{"formula": "Zn2TeSe", "sg": "R3m", "case": "selenium-site arsenic", "xc": "a hydrogen-like model (on r²SCAN+rVV10's band mass)", "remark": "a hydrogen-like estimate", "acceptor level above the VBM [eV]": 0.06, "depth of the defect's deepest level from the nearer band edge [eV]": 0.06}